With r2SCAN meta-GGA, we obtain for PdIrVO6 [P-31c] an energy above hull of 92 meV/atom, a cohesive energy of 4.99 eV/atom, a density of 8.04 g/cm³ and a formation energy with spin-orbit coupling of -1.343 eV/atom.

With r2SCAN meta-GGA, we obtain for UCuPb2S5 [No. 36] an energy above hull of 0.0 meV/atom, a cohesive energy of 4.29 eV/atom, a density of 6.76 g/cm³ and a formation energy with spin-orbit coupling of -0.941 eV/atom.

With r²SCAN+rVV10, we obtain for LiCdIn2Cl5 [Cmc21] an energy above hull of 32 meV/atom, a cohesive energy of 3.02 eV/atom and a density of 3.79 g/cm³.

With r2SCAN meta-GGA, we obtain for NdBaNaSi3O9 [No. 19] (remark: 4f levels left out) an energy above hull of 0.0 meV/atom and a density of 4.29 g/cm³.